Na6CdBr6Cl2 in Fm-3m, cubic / r2SCAN+rVV10 / electron effective mass: 0.43 m_e
Cs2KCrBr6 in Fm-3m, cubic / r2SCAN+U+rVV10 / electron effective mass: 5.50 m_e